tantalum diphosphide (TaP2) in C2/m was studied in r2SCAN, where its energy above hull equals 0.0 meV/atom, its cohesive energy equals 5.66 eV/atom, its states at Fermi level equals 0.05 per eV per atom, its unenhanced Sommerfeld coefficient equals 0.33 mJ/(mol K²), its density equals 8.44 g/cm³ and its formation energy with spin-orbit coupling equals -0.751 eV/atom. In the lab, it shows a density of 8.41 g/cm³ (NbAs2 type).
Cu2SiP2 in I-42d was studied in r2SCAN, where its energy above hull equals 64 meV/atom, its cohesive energy equals 3.99 eV/atom, its states at Fermi level equals 0.03 per eV per atom, its unenhanced Sommerfeld coefficient equals 0.35 mJ/(mol K²) and its density equals 4.61 g/cm³.
Li2CrZr2S6 (lithium chromium zirconium sulfide) in C2/m was studied in r2SCAN, where its energy above hull equals 32 meV/atom, its cohesive energy equals 4.83 eV/atom, its states at Fermi level equals 0.26 per eV per atom, its unenhanced Sommerfeld coefficient equals 6.8 mJ/(mol K²) and its density equals 3.54 g/cm³.
Cu2AuGa2 intermetallic in C2/m was studied in r2SCAN, where its energy above hull equals 98 meV/atom, its cohesive energy equals 3.44 eV/atom, its states at Fermi level equals 0.29 per eV per atom, its unenhanced Sommerfeld coefficient equals 3.40 mJ/(mol K²), its density equals 10.21 g/cm³ and its formation energy with spin-orbit coupling equals -0.068 eV/atom.